{"compound": "IrNiGe2", "space_group": "Pmc21", "method": "DFT-PBEsol", "density of states within about 0.2 eV of the Fermi level [states/eV per atom]": 0.312, "shear modulus (Hill average) [GPa]": 74.89, "Young's modulus (Hill average) [GPa]": 196.3, "Poisson's ratio (Hill average)": 0.311, "longitudinal speed of sound in a polycrystal [km/s]": 4.866, "transverse speed of sound in a polycrystal [km/s]": 2.550}